Measurements on VO (Fm-3m) find a density of 5.76 g/cm³ (288 to 298 K).
Task: estimate the r²SCAN+U result for VO (Cmcm).
Answer: density ρ 5.56 g cm⁻³ and energy above the lowest-energy combination of other phases 28 meV/atom

Q: What does hybrid DFT (HSE06) give for the (001) face of Ir1 P1 Te1 (P213, no. 198) (15.1 Å thick film)?
A: The computed energy band gap is 0.9 eV.

Task: estimate the DFT (r2SCAN) result for Ca2 Sc1 Zn3 (Cmmm, no. 65).
Answer: ε2 at 3 eV excluding the intraband (Drude) term 9.3 and ε2 at 5 eV excluding the intraband (Drude) term 4.8

Task: estimate the hybrid DFT (HSE06) result for a complex of an O vacancy and a substitutional Cu impurity at the Zn site in O1 Zn1.
Answer: Eb (> 0 is attractive) for p-type limit, EF = Ev 0.40 eV, Eb (> 0 is attractive) for EF = Ev + Eg/2 0.60 eV, Eb (> 0 is attractive) for n-type limit, EF = Ec 0.92 eV and Eb (> 0 is attractive) for neutral defects 0.16 eV